Calculated properties

half-Heusler LiCdP (F-43m) by PBE0 => cell volume (12 atoms) 225.5 Å³, volume per atom 18.79 Å³
HfP₂ScTi₂ (No. 99) by r²SCAN => cell volume 97.41 Å³, number of atoms in the cell 6